First-principles data

Q: What does r2SCAN give for GdMoO4Br (P-1)?
A: The calculated Eg^dir is 2.43 eV.

Task: estimate the HSE06 result for LiTaOsSn (F-43m).
Answer: calculated Eg^dir 2.12 eV, calculated band gap with SOC 1.13 eV and calculated lowest direct bandgap including spin-orbit interaction 1.81 eV